Nb2FeRuSb2 (Pm) was studied in DFT-r2SCAN, where its net magnetic moment equals 0.00 μB/atom. Within r2SCAN+rVV10, HgCdSeS (I212121) is found to have a net magnetic moment of 0.00 μB/atom. Within DFT-r2SCAN, La2YCoSn (P4/mmm) is found to have a net magnetic moment of 0.00 μB/atom. Within r2SCAN+U, ZnMn2O6 (P-31m) is found to have a net magnetic moment of 0.44 μB/atom. Within DFT-r2SCAN, alpha-copper pyrophosphate is found to have a net magnetic moment of 0.00 μB/atom. Within DFT-PBEsol, KCoO2 (P4/nmm) (remark: not the ground state) is found to have a net magnetic moment of 1.00 μB/atom. Within DFT-r2SCAN, Sc6SiS5 (C2/m) is found to have a net magnetic moment of 0.00 μB/atom. Within r2SCAN+U+rVV10, FeW2Cl10 (C2/c) is found to have a net magnetic moment of 0.00 μB/atom.